Calculated properties

## Ti2CoIr [P4/mmm, no. 123]
r²SCAN results
volume of the unit cell (Z = 1): 56.52 Å³
volume per atom: 14.13 Å³